{"formula": "AlZn2Au4Y", "sg": "R-3m", "xc": "DFT-r2SCAN", "plasma frequency [eV]": 6.30, "rms Fermi velocity [×10⁵ m/s]": 9.32, "resistivity times mean free path [×10⁻¹⁶ Ω m²]": 11.9, "lowest plasma frequency [eV]": 5.27, "highest plasma frequency [eV]": 6.75, "resistivity times mean free path along best axis [×10⁻¹⁶ Ω m²]": 10.6}
{"formula": "Zn4S3Cl2", "sg": "I-4m2", "xc": "r²SCAN+rVV10", "bulk modulus [GPa]": 37}